DFT (PBE) predicts that half-Heusler PtSnTi has a cell volume V (12 atoms) of 241.8 Å³ and a volume per atom of 20.15 Å³.
DFT-LDA gives BaSb [P-6m2] a cell volume (4 atoms) of 161.1 Å³.
r2SCAN meta-GGA predicts that Ge3Ru4Ta [I4/mmm] has a cell volume (16 atoms) of 228.2 Å³.
r2SCAN meta-GGA predicts that AgCu2PSSe3 [Pmn21] has a cell volume V (16 atoms) of 333.4 Å³ and a volume per atom of 20.84 Å³.
DFT (PBEsol) gives GaMnRu2 [R-3m] a conventional cell volume (hexagonal axes) of 155.0 Å³, a number of formula units Z of 3 and a volume per atom of 12.91 Å³.
r²SCAN+rVV10 predicts that Ti2BiAs [R-3m] has a cell volume V (hexagonal axes) of 240.6 Å³, a number of formula units Z of 3 and a volume per atom of 20.05 Å³.
r²SCAN0 gives F48MgPt8Sr7 [R-3] a cell volume (hexagonal axes, 192 atoms) of 2978 Å³.
DFT (PBE) predicts that Pt3Al [Pm-3m] has a unit-cell volume (Z = 1) of 60.24 Å³.